Calculated properties

| formula | space group | method | result |
|---|---|---|---|
| trigonal Hf$_{3}$ZrAl$_{8}$ | P3m1, No. 156 | DFT (r2SCAN) | electrons per atom (filled shells, Hf 5d) 3.2; band centre from the Fermi level (filled shells, Hf 5d) -1.94 eV; electrons per atom (filled shells, Zr 4d) 3.2; band centre from the Fermi level (filled shells, Zr 4d) -1.81 eV; electrons per atom (filled shells, Al 3p) 2.3; band centre from the Fermi level (filled shells, Al 3p) -3.94 eV |
| tetragonal Ta$_{2}$WRh | P4/mmm, No. 123 | DFT (r2SCAN) | electrons per atom (filled shells, Ta 5d) 3.8; band centre from the Fermi level (filled shells, Ta 5d) -2.99 eV; electrons per atom (filled shells, W 5d) 5.1; band centre from the Fermi level (filled shells, W 5d) -2.51 eV; electrons per atom (filled shells, Rh 4d) 8.2; band centre from the Fermi level (filled shells, Rh 4d) -3.67 eV |
| monoclinic NaSnVO$_{5}$ | C2/c, No. 15 | DFT (r2SCAN) | electrons per atom (filled shells, Sn 5s) 0.6; band centre from the valence band top (filled shells, Sn 5s) -6.42 eV; electrons per atom (filled shells, Sn 5p) 0.8; band centre from the valence band top (filled shells, Sn 5p) -3.93 eV; electrons per atom (filled shells, V 3d) 2.9; band centre from the valence band top (filled shells, V 3d) -3.45 eV |
| cubic TiPtAuZn | F-43m, No. 216 | DFT (r2SCAN) | electrons per atom (filled shells, Ti 3d) 2.9; band centre from the Fermi level (filled shells, Ti 3d) -2.50 eV; electrons per atom (filled shells, Pt 5d) 9.1; band centre from the Fermi level (filled shells, Pt 5d) -3.68 eV; electrons per atom (filled shells, Au 5d) 9.6; band centre from the Fermi level (filled shells, Au 5d) -5.42 eV |
| cubic Rb$_{3}$SbSe$_{3}$ | P2$_{1}$3, No. 198 | r2SCAN+rVV10 | electrons per atom (filled shells, Rb 4p) 6.0; band centre from the valence band top (filled shells, Rb 4p) -10.39 eV; electrons per atom (filled shells, Sb 5s) 1.7; band centre from the valence band top (filled shells, Sb 5s) -8.32 eV; electrons per atom (filled shells, Sb 5p) 2.7; electrons per atom (filled shells, Se 4p) 5.0 |
| NiRh4CuIn2 | P4/mmm | DFT (r2SCAN) | electrons per atom (filled shells, Ni 3d) 8.6; band centre from the Fermi level (filled shells, Ni 3d) -2.27 eV; electrons per atom (filled shells, Rh 4d) 8.4; band centre from the Fermi level (filled shells, Rh 4d) -2.15 eV; electrons per atom (filled shells, Cu 3d) 9.7; band centre from the Fermi level (filled shells, Cu 3d) -2.17 eV |
| SrCrTeO6 | P312 | DFT (r2SCAN) | electrons per atom (filled shells, O 2p) 5.0; band centre from the valence band top (filled shells, O 2p) -3.05 eV |
| tetragonal ScNbGe | P4/nmm, No. 129 | DFT (r2SCAN) | electrons per atom (filled shells, Sc 3d) 1.8; band centre from the Fermi level (filled shells, Sc 3d) -1.72 eV; electrons per atom (filled shells, Nb 4d) 4.3; band centre from the Fermi level (filled shells, Nb 4d) -2.11 eV; electrons per atom (filled shells, Ge 4s) 1.4; band centre from the Fermi level (filled shells, Ge 4s) -8.96 eV |
| tetragonal Ag$_{4}$PuF$_{10}$ | I4/m, No. 87 | r2SCAN+U | electrons per atom (filled shells, Ag 4d) 9.6; band centre from the Fermi level (filled shells, Ag 4d) -1.74 eV; electrons per atom (filled shells, Pu 6d) 1.1; band centre from the Fermi level (filled shells, Pu 6d) -4.86 eV; electrons per atom (filled shells, Pu 5f) 4.6; band centre from the Fermi level (filled shells, Pu 5f) -1.94 eV |
| monoclinic Ba$_{3}$Pa$_{2}$PuAs$_{6}$ | C2/m, No. 12 | r2SCAN+rVV10 | electrons per atom (filled shells, Ba 5p) 6.0; band centre from the Fermi level (filled shells, Ba 5p) -13.74 eV; electrons per atom (filled shells, Pa 6d) 2.9; electrons per atom (filled shells, Pa 5f) 1.6; band centre from the Fermi level (filled shells, Pa 5f) -1.62 eV; electrons per atom (filled shells, Pu 6d) 2.2 |
| tetragonal Pt$_{7}$BiSb$_{2}$ | I4/mmm, No. 139 | DFT (r2SCAN) | electrons per atom (filled shells, Pt 5d) 9.1; band centre from the Fermi level (filled shells, Pt 5d) -3.40 eV; electrons per atom (filled shells, Bi 6s) 1.8; band centre from the Fermi level (filled shells, Bi 6s) -11.29 eV; electrons per atom (filled shells, Bi 6p) 3.0; band centre from the Fermi level (filled shells, Bi 6p) -5.23 eV |
| C4H5O3F3 | C2 | r2SCAN+rVV10 | electrons per atom (filled shells, C 2p) 2.2; band centre from the valence band top (filled shells, C 2p) -5.01 eV; electrons per atom (filled shells, H 1s) 0.6; band centre from the valence band top (filled shells, H 1s) -5.17 eV; electrons per atom (filled shells, O 2p) 4.7; band centre from the valence band top (filled shells, O 2p) -3.36 eV |
| tetragonal LaY$_{3}$B$_{24}$ | P4/mmm, No. 123 | DFT (r2SCAN) | electrons per atom (filled shells, B 2p) 2.5; band centre from the Fermi level (filled shells, B 2p) -6.16 eV |
| Zr3Co2CuAl3 | P-62m | DFT (r2SCAN) | electrons per atom (filled shells, Zr 4d) 3.2; band centre from the Fermi level (filled shells, Zr 4d) -2.24 eV; electrons per atom (filled shells, Co 3d) 7.8; band centre from the Fermi level (filled shells, Co 3d) -2.10 eV; electrons per atom (filled shells, Cu 3d) 9.7; band centre from the Fermi level (filled shells, Cu 3d) -4.12 eV |
| rhombohedral WMo$_{3}$Fe$_{8}$ | R3m, No. 160 | DFT (r2SCAN) | electrons per atom (filled shells, W 5d) 5.0; band centre from the Fermi level (filled shells, W 5d) -2.59 eV; electrons per atom (filled shells, Mo 4d) 5.4; band centre from the Fermi level (filled shells, Mo 4d) -2.41 eV; electrons per atom (filled shells, Fe 3d) 6.7; band centre from the Fermi level (filled shells, Fe 3d) -2.79 eV |
| CaLa3In2 | Pmma | DFT (r2SCAN) | electrons per atom (filled shells, La 5d) 2.2; band centre from the Fermi level (filled shells, La 5d) -1.24 eV; electrons per atom (filled shells, La 4f) 0.1; band centre from the Fermi level (filled shells, La 4f) -0.74 eV; electrons per atom (filled shells, In 5s) 1.2; band centre from the Fermi level (filled shells, In 5s) -5.11 eV |
| C4H9NO2 | C2/c | r2SCAN+rVV10 | electrons per atom (filled shells, C 2p) 2.7; band centre from the valence band top (filled shells, C 2p) -4.47 eV; electrons per atom (filled shells, H 1s) 0.6; band centre from the valence band top (filled shells, H 1s) -5.10 eV; electrons per atom (filled shells, O 2p) 4.7; band centre from the valence band top (filled shells, O 2p) -2.58 eV |
| hexagonal CuAl | P6/mmm, No. 191 | DFT (r2SCAN) | electrons per atom (filled shells, Cu 3d) 9.7; band centre from the Fermi level (filled shells, Cu 3d) -4.15 eV; electrons per atom (filled shells, Al 3p) 2.4; band centre from the Fermi level (filled shells, Al 3p) -3.66 eV |
| C12H9F3N2Si | P-1 | r2SCAN+rVV10 | electrons per atom (filled shells, N 2p) 3.1; band centre from the valence band top (filled shells, N 2p) -4.74 eV; electrons per atom (filled shells, H 1s) 0.7; band centre from the valence band top (filled shells, H 1s) -5.49 eV; electrons per atom (filled shells, Si 3p) 0.9; band centre from the valence band top (filled shells, Si 3p) -5.75 eV |
| monoclinic KBa$_{2}$AcS$_{4}$ | P2/m, No. 10 | r2SCAN+rVV10 | electrons per atom (filled shells, K 3p) 6.0; band centre from the valence band top (filled shells, K 3p) -12.24 eV; electrons per atom (filled shells, Ba 5p) 6.0; band centre from the valence band top (filled shells, Ba 5p) -11.88 eV; electrons per atom (filled shells, Ac 6d) 1.8; electrons per atom (filled shells, Ac 5f) 0.5 |
| orthorhombic K$_{2}$NaCuCl$_{5}$ | Cmc2$_{1}$, No. 36 | r2SCAN+U+rVV10 | electrons per atom (filled shells, K 3p) 6.0; band centre from the valence band top (filled shells, K 3p) -11.25 eV; electrons per atom (filled shells, Cu 3d) 9.3; band centre from the valence band top (filled shells, Cu 3d) -3.24 eV; electrons per atom (filled shells, Cl 3p) 5.7; band centre from the valence band top (filled shells, Cl 3p) -1.29 eV |
| orthorhombic Sc$_{2}$Pt$_{4}$AlGe | Amm2, No. 38 | DFT (r2SCAN) | electrons per atom (filled shells, Ge 4s) 1.5; band centre from the Fermi level (filled shells, Ge 4s) -9.53 eV; electrons per atom (filled shells, Ge 4p) 2.9; band centre from the Fermi level (filled shells, Ge 4p) -4.41 eV |
| triclinic C$_{5}$H$_{5}$N$_{2}$NaO$_{4}$ | P-1, No. 2 | r2SCAN+rVV10 | electrons per atom (filled shells, H 1s) 0.6; band centre from the valence band top (filled shells, H 1s) -6.57 eV |
| monoclinic Zr$_{6}$P$_{2}$N | C2/m, No. 12 | DFT (r2SCAN) | electrons per atom (filled shells, Zr 4d) 3.0; band centre from the Fermi level (filled shells, Zr 4d) -2.04 eV; electrons per atom (filled shells, P 3p) 3.7; band centre from the Fermi level (filled shells, P 3p) -4.06 eV; electrons per atom (filled shells, N 2p) 4.1; band centre from the Fermi level (filled shells, N 2p) -4.86 eV |